{"compound": "MgAuInTe3", "space_group": "P1", "method": "MACE-MPA-0+D3(BJ) (machine-learned potential)", "cell volume V (Z = 1) [Å³]": 197.6, "volume per atom [Å³]": 32.93}
{"compound": "La2Al2O2Se3S", "space_group": "Pmc21", "method": "DFT-r2SCAN", "cell volume V [Å³]": 393.0, "number of atoms in the cell": 20, "volume per atom [Å³]": 19.65}